Computed values

PBEsol+DMFT gives CoRh$_3$ (space group Pm$\bar{3}$m, #221) an electronic heat capacity coefficient of 25.212 mJ/(mol K²).